{"formula": "YLaTe₂O₂", "sg": "#41", "xc": "DFT-HSE06", "remark": "doubtful: it includes the strain energy of another functional's geometry", "E_f [eV atom⁻¹]": -2.48}
{"formula": "ZnPd₉Sb₂", "sg": "#123", "xc": "DFT-r2SCAN", "E_f [eV atom⁻¹]": -0.39}